[hybrid DFT (HSE06)] Na3Ag3Sb2 (sodium silver antimonide) [R-3m]: unit cell volume (hexagonal axes, 24 atoms) = 634.9 Å³
[DFT (PBEsol)] half-Heusler TiIrAs: unit cell volume = 203.1 Å³, number of formula units Z = 4